Computed values

Calculations on KAc<sub>2</sub>RuO<sub>5</sub> in P4/mbm, #127 with DFT-r2SCAN yield a magnitude of m<sub>s</sub>(Ru) with SOC of 1.62 Bohr magnetons.